Simulation summary

Calculations on HfZrFeCu (F-43m) with r2SCAN meta-GGA yield a volume scaling exponent of the magnetic moment of 2.42 and a modulus of hydrostatic compression of 132 GPa.
With r2SCAN meta-GGA, we obtain for VNiAu (I4mm) a volume scaling exponent of the magnetic moment of 2.10 and a modulus of hydrostatic compression of 179 GPa.
With r2SCAN meta-GGA, we obtain for Ni5AlSe8 (F-43m) a volume scaling exponent of the magnetic moment of 1.94 and a modulus of hydrostatic compression of 82.0 GPa.
With r2SCAN meta-GGA, we obtain for Nb2CoB2 (P4/mbm) a volume scaling exponent of the magnetic moment of 0.44 and a modulus of hydrostatic compression of 254 GPa.
With r2SCAN meta-GGA, we obtain for Ni9Pt2Cu (P4/mmm) a volume scaling exponent of the magnetic moment of 0.78 and a modulus of hydrostatic compression of 218 GPa.
Calculations on MnCo2Zn (P4/mmm) with r2SCAN meta-GGA yield a volume scaling exponent of the magnetic moment of 1.87 and a modulus of hydrostatic compression of 147 GPa.
With r2SCAN meta-GGA, we obtain for Fe3RhIr2 (Cmmm) a volume scaling exponent of the magnetic moment of 0.42 and a modulus of hydrostatic compression of 243 GPa.
With r2SCAN meta-GGA, we obtain for Sc3MnIr4 (P4/mmm) a volume scaling exponent of the magnetic moment of 0.40 and a modulus of hydrostatic compression of 185 GPa.
Calculations on FePt5Cu2 (I4/mmm) with r2SCAN meta-GGA yield a volume scaling exponent of the magnetic moment of 0.21 and a modulus of hydrostatic compression of 230 GPa.
Calculations on Ca2YMg2 (Cmmm) with r2SCAN meta-GGA yield a volume scaling exponent of the magnetic moment of -0.89 and a modulus of hydrostatic compression of 24.8 GPa.
With r2SCAN meta-GGA, we obtain for Sc3CoCu2 (Cmmm) a volume scaling exponent of the magnetic moment of 1.90 and a modulus of hydrostatic compression of 94.9 GPa.
Calculations on CoV2F9 (C2) with r²SCAN+U yield a volume scaling exponent of the magnetic moment of 0.07 and a modulus of hydrostatic compression of 88.0 GPa.